Calculated properties

According to DD-RSH-CAM, a missing selenium atom in W2MoSe2S4 (space group P-6m2, No. 187) has a transition level above valence band (0/-1) of 1.38 eV and a transition level below conduction band (0/-1) of 0.18 eV. At the r²SCAN with HSE06 band edges level, carbon replacing nitrogen in alpha-Si3N4 (space group P31c, No. 159) (at (0, 0, 0.29), Wyckoff 2a) shows a transition level above valence band (+1/0) of 1.28 eV, a transition level below conduction band (+1/0) of 4.85 eV, a transition level above valence band (0/-1) of 2.72 eV and a transition level below conduction band (0/-1) of 3.41 eV.